{"compound": "cubic perovskite barium titanium oxide", "system": "(100) face, terminated by half a layer of TiO₂ over BaO", "method": "DFT (r2SCAN)", "specific surface energy [J m⁻²]": 1.20}
{"compound": "NbFeAs", "space_group": "Pnma, #62", "system": "(001) face, terminated by Fe over As", "method": "DFT (r2SCAN)", "specific surface energy [J m⁻²]": 1.65}
{"compound": "Cd6ZnSb2Te4", "space_group": "P21/c", "system": "(001) surface", "method": "r²SCAN+rVV10", "remark": "perhaps lowered by a distortion", "specific surface energy [J m⁻²]": 0.46}
{"compound": "SrRuPF", "space_group": "P4/nmm, #129", "system": "(100) face, 6.0 Å thick layer", "method": "HISS", "remark": "doubtful: it includes the strain energy of another functional's geometry", "specific surface energy [J m⁻²]": 1.36}
{"compound": "ikunolite (Bi4S3)", "space_group": "R-3m", "system": "(0001) surface", "method": "r²SCAN+D4", "specific surface energy [J m⁻²]": 0.16}
{"compound": "ThPt₂B₂C", "space_group": "I4/mmm, #139", "system": "(100) face, 5.7 Å thick layer", "method": "SOGGA", "remark": "doubtful: it includes the strain energy of another functional's geometry", "specific surface energy [J m⁻²]": 2.41}
{"compound": "Pb₃InRu₄O₁₄", "space_group": "C2, #5", "system": "(001) face", "method": "DFT (r2SCAN)", "specific surface energy [J m⁻²]": 1.02}
{"compound": "Ho₃ScO₆", "space_group": "R3̄, #148", "system": "(213̄4) face", "method": "DFT (r2SCAN)", "specific surface energy [J m⁻²]": 1.42}
{"compound": "Mg4SiS6", "space_group": "Cc", "system": "(100) surface", "method": "DFT (r2SCAN)", "specific surface energy [J m⁻²]": 0.49}
{"compound": "AgGaAlP₅", "space_group": "I4̄, #82", "system": "(110) face", "method": "DFT (r2SCAN)", "remark": "may be polar", "specific surface energy [J m⁻²]": 0.80}
{"compound": "Ba2Ir3O8", "space_group": "C2/m", "system": "(110) surface", "method": "DFT (r2SCAN)", "specific surface energy [J m⁻²]": 0.80}
{"compound": "Sr₂La₂O₅", "space_group": "Cmce, #64", "system": "(201) face", "method": "DFT (r2SCAN)", "specific surface energy [J m⁻²]": 1.02}
{"compound": "Sr₂IrN₂", "space_group": "I4/mmm, #139", "system": "(001) face, 18.6 Å thick layer", "method": "vdW-DF-cx", "remark": "doubtful: it includes the strain energy of another functional's geometry", "specific surface energy [J m⁻²]": 0.88}
{"compound": "SrLaSiO₃N", "space_group": "Pnma, #62", "system": "(101) face", "method": "DFT (r2SCAN)", "specific surface energy [J m⁻²]": 1.06}
{"compound": "RhGeP", "space_group": "Pmn21", "system": "(110) surface", "method": "DFT (r2SCAN)", "specific surface energy [J m⁻²]": 1.18}
{"compound": "Ti₂GaGe₃", "space_group": "Amm2, #38", "system": "(110) face", "method": "DFT (r2SCAN)", "specific surface energy [J m⁻²]": 1.35}